RPA@r²SCAN gives tetragonal CaGeTe2 (space group P4/mmm) an energy relative to the R-3m order of -28.20 meV/atom.
MS1 gives cubic AgInSe2 (space group Fd-3m) (remark: doubtful: it includes the strain energy of another functional's geometry) an energy relative to the R-3m order of 0.791 meV/atom.